First-principles data

[r²SCAN+rVV10] lanthanum copper magnesium telluride LaCuMgTe3 (P21/m, monoclinic): Pugh's ductility index (B/G) = 1.92, longitudinal speed of sound = 3.64 km s⁻¹, shear wave velocity = 2.02 km s⁻¹, average speed of sound = 2.25 km s⁻¹, θ_D = 221 K, minimum lattice thermal conductivity = 0.46 W/(m K)
[HSE06] AlP(110)/Ga2AsP(112) [zincblende (110)] heterostructure, lattice match 2 (remark: not checked against measurements): VBO (film − the substrate) = -0.92 eV, CBO (film − the substrate) = -0.42 eV
[r²SCAN+rVV10] Ga(NH3)2Cl3 (C2/m, monoclinic): V/N = 12.3 A^3/atom
[r²SCAN+rVV10] magnesium gallium tin nitride MgGa2SnN4 (Pmn21, orthorhombic): V/N = 12.5 A^3/atom